crystal, symmetry, case, method, remark, result
TaN(100) [Fm-3m]/HfZrO4(001) [P21] [ferroelectric hafnia (100)] Schottky contact, -, -, r2SCAN+rVV10 with HSE06 band edges, this method failed a lab check: a barrier's change between two metals on one substrate, n-type Schottky barrier 1.06 eV; p-type Schottky barrier 4.66 eV
Sc8Co2Al, C2/m, -, r2SCAN, -, worst-axis ρ_0λ 76.5 ×10⁻¹⁶ Ω m²
Ag2MgInSe4, I-4, -, r2SCAN+rVV10, -, volume-specific absorption cross-section σ_abs/V of a small sphere in H₂O (400–700 nm) 4.6 μm²/μm³; volume-specific absorption cross-section σ_abs/V of a small sphere in H₂O (700–1350 nm) 13 μm²/μm³
intermetallic Zr3Ti, "Pmmn, orthorhombic", -, r2SCAN, -, mean atoms-in-molecules (AIM) basin volume for Zr 23.1 Å³; mean atoms-in-molecules (AIM) basin volume for Ti 18.3 Å³
HgZnSi2As3P, "Pc, monoclinic", -, r2SCANh, without LO-TO splitting, ω_max(Γ) 484 cm⁻¹
Sr3Fe2O5 (strontium iron oxide), "Immm, orthorhombic", "(1 0 1) face, terminated by half a layer of Sr, with Sr and O beneath, from the bulk band edges", r2SCAN+U, -, surface ionization potential 1.87 eV
intermetallic MgAg2In, "Fm-3m, cubic", "(1 1 1) face, terminated by half a layer of Ag, with Mg beneath and, on the other side, terminated by half a layer of Ag, with In beneath", r2SCAN, -, surface energy averaged over both terminations 0.97 J m-2; mean tensile surface stress τ (in-plane average) 1.1 N/m
InB3P4, "P3m1, trigonal", -, HSE06, -, calculated E_g 0.00 eV
PtTeSe/WSi2N4 bilayer, -, -, r2SCAN+rVV10 with HSE06 band edges, -, conduction band step from WSi2N4 to PtTeSe -1.51 eV
SrYBS4, "P21/m, monoclinic", "(1 1 0) face, B-terminated, with half a layer of S and 2 S beneath", r2SCAN, -, direction-averaged surface stress (tensile positive) 0.8 N/m
In2B4As3Sb3, "P3m1, trigonal", -, PET-MAD-S 1.6 (machine-learned potential), -, arithmetic mean of the Voigt and Reuss shear moduli 46.78 GPa; Young's modulus (Voigt–Reuss–Hill average) 117.8 GPa; C11 144.9 GPa; C12 38.76 GPa; C13 43.50 GPa; C33 201.1 GPa
BaTiO3 (barium titanium oxide), "Amm2, orthorhombic", "oxygen vacancy defect, 4e Wyckoff site, (x, y, z) = (0.5, 0.24, 0.27)", DD-RSH-CAM, "further charges may be stable; By its imaginary polar vibration the perfect crystal would distort at 0 K, and these numbers are for the undistorted form", photoluminescence linewidth at room temperature for recombination of a valence-band hole with the defect in charge state +1 0.85 eV
anorpiment (As2S3), -, -, r2SCAN+SOC, -, spin-splitting energy ΔE (VB) 0.00 meV; valence-band spin-splitting coefficient α 0.00 eV Å; CB spin splitting 0.00 meV; linear spin-splitting coefficient of the conduction band 0.00 eV Å
Ca3Y5S8 (calcium yttrium sulfide), "R-3m, rhombohedral", -, r2SCAN, -, Ca 3d partial density of states at the Fermi level per eV per Ca atom 0.24; Y 4d partial density of states at the Fermi level per eV per Y atom 0.76; S 3p partial density of states at the Fermi level per eV per S atom 0.061
MnPtSe4 (manganese platinum selenide), "P2/m, monoclinic", -, r2SCAN+rVV10, -, density of states at the Fermi energy including spin-orbit interaction 0.16 per eV per atom
CoV2O6·4H2O, "C2/c, monoclinic", -, r2SCAN+U, -, H 1s orbital occupancy per atom 0.4; occupied H 1s band centre relative to the VBM -7.35 eV